First-principles data

orthorhombic magnesium zirconium silicide (MgZrSi) (Pnma, no. 62) by DFT (PBEsol) -> ΔHf -0.53 eV/atom
RuO2 (P42/mnm) by DFT (PBE) -> minimum optical phonon frequency ω_min at the Γ point (imaginary modes negative) 182.1 cm^-1
tetragonal silver tetraiodomercurate (P-42m, no. 111) by r2SCAN+D4 -> crystallographic density Dx 5.87 g cm⁻³, ΔE vs. competing phases 2 meV/atom [expt.: Ag2HgI4 (I-4): density = 6.1 g/cm³ (298 K)]
CsCl-type ScZn by r2SCAN meta-GGA -> Fermi velocity (RMS average) 4.69 10⁵ m/s
rhombohedral thallium nickel manganese oxide (Tl2NiMnO6) (R3, no. 146) by r2SCAN+U -> ΔHf -1.19 eV/atom
rhombohedral nickel manganese actinium oxide (NiMnAc2O6) (R-3, no. 148), transition: Curie by r2SCAN+U fit to orders, Monte Carlo -> TC (energy-mapping method) 331 K
monoclinic strontium lead oxide (Sr4PbO5) (C2/m, no. 12) by r2SCAN+rVV10 -> total magnetic moment per atom 0.00 μB per atom
trigonal potassium bismuth iron oxide (KBiFe2O5) (P3, no. 143) by r2SCAN+U (remark: the magnetic order is undecided) -> largest atomic magnetic moment 4.01 μ_B, saturation magnetization 0.00 T
CrB-type NbB (Cmcm), +1% uniaxial strain along [010] by SevenNet-0 (machine-learned potential) -> minimum optical phonon frequency ω_min at the Γ point (imaginary modes negative) 130.5 cm^-1
rhombohedral HgSn(BO3)2 (R-3, no. 148) by HSE06 hybrid DFT -> calculated Eg 3.50 eV
tetragonal zirconium tantalum carbide (ZrTaC2) (P4/mmm, no. 123) by r2SCAN meta-GGA -> ΔHf -0.90 eV/atom
As2TeS2 (P21/c) by r2SCAN+rVV10 -> total magnetic moment per atom 0.00 μB per atom
cubic Cs2Po (Fm-3m, no. 225) by r2SCAN+rVV10 -> calculated Eg 1.72 eV
orthorhombic SnICl (Pnma, no. 62) by HSE06 hybrid DFT -> calculated smallest direct band-gap energy Eg,dir 3.15 eV, calculated Eg (with SOC) 2.97 eV
CsCl-type FeCo, transition: Curie by PBE force theorem -> paramagnetic Curie temperature θp (force theorem) 1948 K, force-theorem magnon bandwidth 1023 meV, spin-wave stiffness constant (magnetic force theorem) 512 meV Å²
rhombohedral magnesium metasilicate (R3c, no. 161), -2.4% uniaxial strain parallel to [1-100] by DFT (PBEsol) -> ⟨ε⊥⟩ 0.637 %
8H-zinc sulfide (P63mc, no. 186), +3% uniaxial strain parallel to [0001] by DFT (PBE) -> minimum optical phonon frequency ω_min at the Γ point (imaginary modes negative) 33.05 cm^-1, mean electronic dielectric constant ε∞ 5.969, polarization-averaged long-wavelength refractive index 2.443 [expt.: unstrained ZnS (phase not stated): electronic permittivity = 5.2; unstrained ZnS (zincblende, F-43m): refractive index = 2.25 (at 10600 nm)]
In4Sb3P (P-43m) by HSE06 hybrid DFT (remark: doubtful: it includes the strain energy of another functional's geometry) -> formation energy referenced to the F-43m phases of InP and InSb 37.21 meV/atom
NiAs-type SnCu by DFT (PBEsol) -> resistivity–mean free path product in the basal plane 8.452 10⁻¹⁶ Ω m², c-axis resistivity–mean free path product 10.04 10⁻¹⁶ Ω m²
tetragonal ruthenium nickel germanide (RuNiGe2) (P4/mmm, no. 123) by PET-OMat-S (machine-learned potential) -> G_VRH 32.86 GPa, E_Hill 92.39 GPa, single-crystal elastic constant C11 230.7 GPa, single-crystal elastic constant C12 117.2 GPa, single-crystal elastic constant C13 139.4 GPa, single-crystal elastic constant C33 218.8 GPa
trigonal lithium strontium vanadium fluoride (LiSrVF6) (P-31c, no. 163) by r2SCAN+U -> crystallographic density Dx 3.52 g cm⁻³, ΔE vs. competing phases 10 meV/atom
orthorhombic rubidium lithium scandium phosphide (Rb2LiScP2) (Ibam, no. 72) by HSEsol -> calculated smallest direct band-gap energy Eg,dir 2.03 eV, crystallographic density Dx 2.97 g cm⁻³
tetragonal titanium vanadium carbide (TiVC2) (P4/mmm, no. 123) by r2SCAN meta-GGA (remark: without LO-TO splitting) -> highest-frequency Γ mode without LO–TO splitting 684 cm^-1
tetragonal potassium calcium phosphide (KCaP) (P4/nmm, no. 129) by r2SCAN meta-GGA -> calculated smallest direct band-gap energy Eg,dir 2.36 eV